{"compound": "Cs9Fe2O8", "space_group": "C2/c", "method": "r2SCAN+U", "local magnetic moment on Fe [μB]": 3.50}
{"compound": "B6 Be1 Si1 Zr4", "space_group": "Pmm2", "method": "r²SCAN", "ρ(300 K) [μΩ cm]": 10.3}
{"compound": "In1 N2 W1", "space_group": "P-6m2", "system": "spin-orbit: if heavy", "method": "Eliashberg theory (on r2SCAN's linear response, with PBEsol's spin-orbit correction)", "r2SCAN superconducting transition temperature from isotropic Eliashberg theory including any spin-orbit correction [K]": 0.0, "anisotropic Migdal–Eliashberg critical temperature T_c (r²SCAN, SOC-corrected where applicable) [K]": 0.0, "r2SCAN electron-phonon coupling constant λ including any spin-orbit correction": 0.27, "Allen-Dynes logarithmic average frequency ω_ln (r2SCAN, any SOC correction included) [meV]": 31.4, "γ (r2SCAN, with SOC correction if any) [mJ/(mol K²)]": 2.09, "product λ⟨ω²⟩ of EPC constant and mean square phonon frequency in r2SCAN, with any SOC correction [meV²]": 603}
{"compound": "Bi1 Ga3 In1", "space_group": "C2/m", "method": "r²SCAN", "modulus of the bismuth nuclear quadrupole coupling e²Qq/h [MHz]": 124, "max. NQR freq. (Bi) [MHz]": 20.7}
{"compound": "B4 O12 Sc3 Tl1", "space_group": "R32", "method": "r²SCAN", "remark": "without LO-TO splitting", "highest Γ-point phonon frequency [cm^-1]": 1312}
{"compound": "hexagonal Re (10-10)/tetragonal La2O2Te (103) interface", "method": "r2SCAN+rVV10", "shortest interatomic distance across the interface [angstrom]": 2.01, "dipole potential step across the interface [eV]": 1.88}
{"compound": "Rh8CuNi", "space_group": "P4/nmm", "system": "2 + 2 superlattice", "method": "PBEsol", "electronic DOS in a window of about ±0.4 eV centered on the Fermi energy [states/eV per atom]": 1.409}
{"compound": "CaLa2Se4", "space_group": "I-42d", "system": "(100) surface", "method": "r2SCAN+rVV10", "remark": "may be polar", "surface formation energy [J/m²]": 1.07}
{"compound": "tetragonal BaTe2 (101)/tetragonal BaWO4 (001) interface", "method": "r2SCAN+rVV10", "shortest interatomic distance across the interface [angstrom]": 2.69}
{"compound": "B3 O9 Rb1 Zn4", "space_group": "P2/c", "system": "B monovacancy, site 2f at 0.5 0.65 0.25, in the growth that favours it most", "method": "r2SCAN with HSE06 band edges", "remark": "further charges may be stable", "defect formation energy E^f for a mid-gap Fermi level [eV]": 4.38}
{"compound": "Fe1 La2 Li1 O6", "space_group": "R-3", "system": "-3% biaxial strain in the (11-20) plane", "method": "r2SCAN+rVV10", "remark": "not the ground state", "volume [Å3/atom]": 10.7}
{"compound": "Cr2MoO8", "space_group": "Cmm2", "method": "r2SCAN+U+rVV10", "exfoliation energy normalised by in-plane area [meV Å⁻²]": 18.7, "exfoliation energy per atom [meV per atom]": 57, "exfoliation energy of the unrelaxed monolayer [meV Å⁻²]": 26.6, "work function difference ΔΦ between the two faces of the monolayer [eV]": 1.02, "vertical distance between the top and bottom atoms of a layer [angstrom]": 2.72}